Formula	Space group	Functional	ΔHf [eV per atom]	observed
CaYCuAg	F-43m, cubic	OFR2	-0.17	-
alpha-cristobalite SiO2	P41212	PBE0	-2.93	formation enthalpy -909 kJ/mol (α-cristobalite, 298 K)